First-principles data

## Cs4O5Te (I4)
HSE06 with spin-orbit coupling results
valley splitting at the valence band maximum (HSE06): 0.000 meV